r2SCAN+rVV10 gives Cr5Ge3 [I4/mcm] a volume per atom of 14.4 Å^3/atom.
r2SCAN meta-GGA gives cubic CaF6NaRb2 [Fm-3m, cubic] (P = 3 GPa) a volume per atom of 16.2 Å^3/atom.